Computed values

Compound & Symmetry & Theory & Remark & Result \\
\hline
trigonal In$_3$Ga$_3$As$_4$Sb$_2$ & No. 156 & N12 & - & unit cell volume 328.8 Å³; number of formula units Z 1; volume per atom 27.40 Å³ \\
orthorhombic Hf$_2$Ni$_3$Al$_5$ & No. 36 & r2SCAN & - & conventional cell volume 594.0 Å³; number of atoms in the cell 40 \\
tetragonal WMoO$_6$ & No. 99 & PBE+U & - & unit cell volume (8 atoms) 115.5 Å³ \\
Zr2S2SeTe & Pm & PBE+D3(BJ) & - & unit-cell volume 146.3 Å³; number of atoms in the cell 6 \\
orthorhombic SnS (tin(II) sulfide) & No. 62 & SCAN & doubtful: it relaxed to a cell whose proportions differ from the given one's by over 8% & unit cell volume (8 atoms) 201.1 Å³ \\
orthorhombic Sr$_2$La$_2$O$_5$ & No. 63 & PBE0 & - & conventional cell volume (36 atoms) 627.1 Å³ \\
monoclinic LiTa$_2$Te$_4$ & No. 12 & r2SCAN+rVV10 & - & unit cell volume 345.0 Å³; number of atoms in the cell 14; volume per atom 24.64 Å³ \\
monoclinic Zn$_2$InOF$_5$ & No. 4 & r2SCAN+rVV10 & - & cell volume 221.9 Å³; number of formula units Z 2; volume per atom 12.33 Å³ \\
hexagonal KCdSb & No. 194 & r2SCAN & - & volume of the conventional unit cell (Z = 2) 207.4 Å³; volume per atom 34.56 Å³ \\
orthorhombic Hf$_3$TiCu$_6$ & No. 38 & r2SCAN & - & cell volume 301.9 Å³; number of formula units Z 2 \\
trigonal KNaPH & No. 156 & r2SCAN+D3(BJ)-ATM & - & unit cell volume 89.64 Å³; number of formula units Z 1; volume per atom 22.41 Å³ \\
rhombohedral Li$_4$BiNb$_3$O$_{12}$ & No. 146 & r2SCAN & - & conventional cell volume (hexagonal axes, 60 atoms) 646.2 Å³ \\
TiSHBr & R3m & SevenNet-l3i5+D3(BJ) (machine-learned potential) & - & cell volume (hexagonal axes) 187.9 Å³; number of formula units Z 3 \\
monoclinic Ti$_8$CoNi$_3$ & No. 12 & HSE06 & doubtful: a missing or small moment may come from starting with too little spin, or none & volume of the unit cell 342.6 Å³; number of formula units Z 2 \\
tetragonal ScNi$_2$Al & No. 123 & PBEsol & - & cell volume 53.90 Å³; number of atoms in the cell 4 \\
orthorhombic Tm$_3$Co$_3$Ga$_8$ & No. 71 & PBE & - & cell volume (28 atoms) 474.9 Å³ \\
HgCdSe2 & P3m1 & r2SCAN & - & unit cell volume (4 atoms) 117.3 Å³; volume per atom 29.33 Å³ \\
hexagonal BaPt$_2$Si & No. 194 & HSE06 & - & cell volume (8 atoms) 182.1 Å³ \\
tetragonal RhCo$_3$Ni$_2$Ga$_6$ & No. 139 & r2SCAN & doubtful & unit cell volume (24 atoms) 293.2 Å³ \\
hexagonal Pt$_6$SiGe$_2$ & No. 174 & PBEsol & - & volume of the conventional unit cell (9 atoms) 134.1 Å³; volume per atom 14.90 Å³ \\
CeCo₃B₂ & P6/mmm & revPBE & - & unit cell volume 67.32 Å³; number of atoms in the cell 6; volume per atom 11.22 Å³ \\
tetragonal CoO (cobalt monoxide) & No. 131 & r2SCAN & doubtful: it relaxed to a cell whose proportions differ from the given one's by over 8% & volume of the unit cell 39.38 Å³; number of formula units Z 2 \\
trigonal TiSn$_2$NbS$_8$ & No. 156 & HSE06+D3(BJ) & - & cell volume V (Z = 1) 238.2 Å³; volume per atom 19.85 Å³ \\
hexagonal WGe$_2$ (tungsten digermanide) & No. 180 & PBEsol & - & unit-cell volume (9 atoms) 134.4 Å³ \\